Calculated properties

crystal, space group, system, measured, method, remark, result
TaVSi, Fmmm, no spin, -, DFT-r2SCAN, -, mass density 9.77 g/cc; cohesive energy 6.24 eV per atom; density of states at the Fermi energy 0.626 per eV per atom
a-AsTeSe (atomic ratio As:Te:Se = 23:36:41), -, -, -, r²SCAN+rVV10, a learned potential made the glass, ρ 4.983 g/cc; Young's modulus E 16.952 GPa; average CN 2.307; average bond length 2.559 Å; E_form 0.046 eV per atom
BaLaScZrO6, "C2/m, monoclinic", -, -, DFT (LDA), -, mass density 6.30 g/cc; decomposition energy (negative if stable) 30 meV atom⁻¹
Y16MgRu15O48, P-1, -, -, DFT-r2SCAN, -, mass density 6.77 g/cc; decomposition energy (negative if stable) 72 meV atom⁻¹; cohesive energy 6.22 eV per atom
Cu2GeS3, Imm2, -, "Cu2GeS3 (tetragonal): density 4.46 g/cm³ (experimental, not X-ray)", DFT-r2SCAN, -, mass density 4.477 g/cc; mean nearest-neighbour (NN) spacing 2.246 Å; lattice constant a 3.747 Å; lattice parameter b 11.10 Å; unit-cell parameter c 5.277 Å; average distance from S to its 4 nearest neighbors 2.283 Å
LiCaGaAsS, "R-3m, rhombohedral", -, -, DFT-r2SCAN, -, mass density 3.59 g/cc; decomposition energy (negative if stable) 10 meV atom⁻¹; cohesive energy 3.79 eV per atom
NbRe2N2 (niobium rhenium nitride), "P6_3/mmc, hexagonal", -, -, DFT-r2SCAN, -, mass density 14.65 g/cc; cohesive energy 6.77 eV per atom; density of states at the Fermi energy 0.221 per eV per atom
CoGeB metallic glass (atomic ratio Co:Ge:B = 75:8:17), -, -, -, DFT-r2SCAN, a learned potential made the glass, ρ 8.437 g/cc; average CN 12.105; average bond length 2.426 Å; E_form 0.047 eV per atom
Ba2SrY2Cu2PtO10, C2/m, -, -, r²SCAN+U, -, mass density 6.73 g/cc; decomposition energy (negative if stable) -7 meV atom⁻¹
Ba2MoN3 (barium molybdenum nitride), "Cmce, orthorhombic", -, -, DFT-r2SCAN, -, mass density 5.80 g/cc; decomposition energy (negative if stable) 32 meV atom⁻¹; cohesive energy 5.01 eV per atom; density of states at the Fermi energy 0.37 per eV per atom
CaPtO3, Cmcm, -, -, r²SCAN+rVV10, -, mass density 8.32 g/cc; decomposition energy (negative if stable) -36 meV atom⁻¹; cohesive energy 5.23 eV per atom
PtCu, Pm-3m, -, "PtCu (rhombohedral mineral, R-3m): density 15.63 g/cm³ (calculated from X-ray cell)", DFT-r2SCAN, -, mass density 16.01 g/cc; mean nearest-neighbour (NN) spacing 2.593 Å; lattice constant a 2.994 Å; Cu-site bond length averaged over the 8 nearest neighbours 2.593 Å